Simulation summary

Calculations on AgRuV$_{2}$ (space group P4/nmm) with DFT-r2SCAN yield a unit cell volume (Z = 20) of 1141 Å³. With revTPSS, we obtain for ordered InP$_{0.5}$As$_{0.5}$ (space group P$\bar{4}$m2) a cell volume (4 atoms) of 108.8 Å³. Calculations on ZnTl$_{2}$ICl$_{3}$ (space group P2$_{1}$) with AM05 yield a volume of the unit cell of 437.4 Å³ and a number of formula units Z of 2. With DFT-r2SCAN, we obtain for Mo$_{5}$Si (space group Cmmm) a conventional cell volume (Z = 2) of 180.3 Å³. Calculations on RbNa2H3 (space group Immm) with DFT-r2SCAN yield a unit cell volume of 220.0 Å³ and a number of formula units Z of 2. Calculations on PtSrAs$_{2}$ (space group Cmcm) with DFT-r2SCAN yield a unit-cell volume of 353.6 Å³ and a number of atoms in the cell of 16. With DFT-r2SCAN, we obtain for AuUCsTe$_{3}$ (space group Cmcm) a volume of the unit cell (Z = 4) of 875.5 Å³. Calculations on PdSb$_{2}$O$_{6}$ (space group P$\bar{3}$1m) with DFT-r2SCAN yield a unit cell volume (9 atoms) of 110.7 Å³. With DFT-r2SCAN, we obtain for In$_{4}$Ga$_{2}$N$_{3}$As$_{3}$ (space group Pmm2) a unit cell volume (Z = 1) of 235.3 Å³. With r²SCAN+rVV10, we obtain for PtY$_{4}$Te$_{3}$ (space group Pm$\bar{3}$m) a cell volume V of 222.2 Å³ and a number of formula units Z of 1. With DFT-r2SCAN, we obtain for TlZn$_{2}$BePd$_{6}$ (space group P4/nmm) a cell volume of 288.0 Å³ and a number of atoms in the cell of 20. With DFT-PBEsol, we obtain for Cd2SSe (space group P3m1) a conventional cell volume of 105.9 Å³ and a number of formula units Z of 1. With BLYP, we obtain for 3R-copper indium oxide a volume of the unit cell (hexagonal axes) of 180.7 Å³ and a number of formula units Z of 3. Calculations on Au$_{2}$CaSr (space group Fm$\bar{3}$m) with DFT-PBEsol yield a volume of the unit cell of 395.3 Å³ and a number of formula units Z of 4. With PET-MAD-S 1.6 (machine-learned potential), we obtain for Mo$_{2}$WTaAs$_{4}$ (space group Pmm2) a unit cell volume (16 atoms) of 263.7 Å³. With MS-B86bl, we obtain for Cu$_{2}$NiCo (space group I$\bar{4}$m2) a volume of the unit cell (8 atoms) of 88.81 Å³.